Simulation summary

| Formula | Space group | System | Method | Remark | Result |
|---|---|---|---|---|---|
| BiNO4 | Aem2, no. 39 | - | HISS+SOC | - | calculated band gap 4.27 eV |
| NaRaPO4 | P3m1, no. 156 | - | r²SCAN shifted to the HSE06 gap | - | refractive index at long wavelengths 1.67; electronic permittivity 2.77; refractive index at 589 nm 1.68; birefringence at long wavelengths 0.015; birefringence at 589 nm 0.016; Abbe number 69 |
| Mg2Mo3O8 | P63mc | Mg vacancy, site 2b at 1/3 2/3 0 | r²SCAN with HSE06 band edges | - | transition level above valence band (-1/-2) 0.91 eV; transition level below conduction band (-1/-2) 1.00 eV |
| Mg2GaSi | Amm2, no. 38 | -2.25% uniaxial strain along [100] | PBEsol | - | lowest optical phonon at the zone centre (negative if imaginary) 119.2 cm⁻¹ |
| Rb2SmYSe4 | P2/m, no. 10 | - | r²SCAN+rVV10 | 4f levels left out | energy above hull 2 meV/atom; density 4.90 g/cm³ |
| Li2BaMg(PO4)2 | P-3, no. 147 | at 600 K | r2SCAN | - | lattice thermal conductivity 1.8 W/(m K); isotopically pure lattice thermal conductivity 1.8 W/(m K); lattice thermal conductivity in 100 nm grains 1.6 W/(m K); lattice thermal diffusivity 0.55 mm²/s; isochoric heat capacity 3.27 MJ/(m³ K); heat capacity weighted anharmonic linewidth percent of frequency 7.6 |
| C13H10N2O3 | P-1, no. 2 | - | r²SCAN+rVV10 | - | energy above hull 308 meV/atom; cohesive energy 5.18 eV/atom; density 1.52 g/cm³ |
| Cs2PaCl6 (cesium hexachloroprotactinate(IV)) | Fm-3m, no. 225 | - | r²SCAN+rVV10 shifted to the HSE06 gap | - | refractive index at long wavelengths 1.68; electronic permittivity 2.82; refractive index at 589 nm 1.70; Abbe number 49; onset of direct absorption at 1 per μm 4.54 eV; calculated onset above band gap 1.13 eV |
| P-6m2 MoP(10-10) on C2/c ZrMo2O8(001) | - | - | r²SCAN+rVV10 with HSE06 band edges | this method failed a lab check: a barrier's change between two metals on one substrate | electron barrier 0.590 eV; hole barrier 3.74 eV |
| TaPt6Sn | P4/mmm, no. 123 | - | r2SCAN | - | bulk modulus 237 GPa |
| MgGa2Te4 | I-42m, no. 121 | - | r²SCAN+rVV10 | - | calculated band gap 0.96 eV |
| CaRhF6 | P312 | - | r²SCAN + SOC | - | magnetic anisotropy constant -7.61 MJ/m³; magnetic anisotropy energy -5.4 meV per magnetic atom |
| MgV4S8 | P-1, no. 2 | - | r2SCAN | - | elastic constant (C45) 1.1 GPa; elastic constant (C46) -0.4 GPa; elastic constant (C56) 3.5 GPa |
| wurtzite InAs | P63mc | interstitial In, in the growth that favours it most | r²SCAN+rVV10 with HSE06 band edges | further charges may be stable | formation energy with Fermi level at valence band top (charge +3) 1.90 eV; formation energy with Fermi level at valence band top (charge +2) 1.30 eV; formation energy with Fermi level at valence band top (charge +1) 1.19 eV; formation energy with Fermi level at valence band top (charge 0) 1.66 eV |
| CaUI6 | C2/c | - | r²SCAN+rVV10 | - | calculated band gap 0.91 eV |
| La4SbAs2S | Imma | - | r²SCAN+rVV10 | - | permittivity at 633 nm (ε1) 9.0; permittivity at 633 nm (ε2) 6.9 |
| GaAs (gallium arsenide) | - | Mn_i diffusion, zinc-blende, q=+2, unpaired electrons: 5 | r2SCAN | - | migration barrier (in all three dimensions) 0.70 eV |
| Mo3Al2C | P4_132, no. 213 | - | PBEsol | - | volume 13.2 Å³/atom |
| CaP2O6 (calcium metaphosphate) | Cc, no. 9 | H interstitial defect | HSE06 | - | transition level above valence band (+1/-1) 4.58 eV; transition level below conduction band (+1/-1) 3.12 eV |
| Y3RhIr2 | P4/mmm, no. 123 | - | r2SCAN | - | interband ε2 (3 eV) 8.2; interband ε2 (5 eV) 13 |
| MgCu2Cl6 | C2/m, no. 12 | - | r²SCAN+rVV10 | - | volume 21.0 Å³/atom |
| Au2O3 (gold(III) oxide) | Fdd2, no. 43 | O-site vacancy, site 8a at 0 0 0.06, in equilibrium with the phases into which the crystal would decompose | r²SCAN with HSE06 band edges | - | formation energy with Fermi level at valence band top (charge 0) 0.61 eV; formation energy with Fermi level at valence band top (charge -1) 2.56 eV; formation energy with Fermi level at valence band top (charge -2) 5.96 eV |
| AgMgIn2Te4 | Fmm2 | - | r²SCAN+rVV10 | - | volume 34.1 Å³/atom |
| Ti7VN8 | Fm-3m, no. 225 | neutral N-site vacancy, site 24e at 0.25 0 0, N-rich | r2SCAN | - | unrelaxed formation energy 3.19 eV; change of net moment -0.5 μB |